r²SCAN run on K3IrCl6 (R-3) finished: total spin moment per formula unit = 0.00 μB
r²SCAN run on hexagonal AuCo₆P₄ (P6̄m2, no. 187) finished: total spin moment per formula unit = 0.00 μB